Simulation summary

We ran r²SCAN+rVV10 on the (101) surface of BeGeSb2 (I-42d) (ending in half a plane of Sb over Be) and found that its work function Φ is 4.5 eV.
When AgCu (R-3m) is calculated with GGA-PBEsol, the bulk modulus K is 138 GPa.
We ran r²SCAN on Sc3NiIr2 (No. 123) and found that its partial DOS of Sc 3d states at E_F per eV and Sc atom is 0.29, its partial DOS of Ni 3d states at E_F per eV and Ni atom is 0.54 and its partial DOS of Ir 5d states at E_F per eV and Ir atom is 0.25.
When Ca2PtSn3 (Fmmm) is calculated with r²SCAN, the volume is 27 Å³ per atom.
We ran PBEsol+D3(BJ) on Cs5AgAs2 (R-3m) and found that its volume is 36 Å³ per atom.
When ScFe6P4 (No. 187) is calculated with r²SCAN, the scandium 3d occupation number per atom is 2.0, the barycentre of the filled part of the Sc 3d band referenced to the Fermi energy is -2.98 eV, the iron 3d occupation number per atom is 6.9, the barycentre of the filled part of the Fe 3d band referenced to the Fermi energy is -2.46 eV, the phosphorus 3p occupation number per atom is 3.8 and the barycentre of the filled part of the P 3p band referenced to the Fermi energy is -5.18 eV.
When Cs3AlTe3 (P21/c) is calculated with r²SCAN+rVV10, the Cs a-axis RMS displacement at 298 K is 0.196 Å, the RMS atomic displacement (Cs, b axis, 298 K) is 0.211 Å, the u_rms,∥c(Cs, 298 K) is 0.193 Å, the Al a-axis RMS displacement at 298 K is 0.149 Å, the RMS atomic displacement (Al, b axis, 298 K) is 0.149 Å and the u_rms,∥c(Al, 298 K) is 0.148 Å.
When FeTaO4 (No. 119) (-3.6% equibiaxial strain in (001)) is calculated with GGA-PBEsol, the maximum phonon frequency at Γ (simulation cell) is 1008 cm-1, the strain energy is 30.27 meV per atom and the half-trace of the in-plane stress tensor (compression negative) is -10.94 GPa.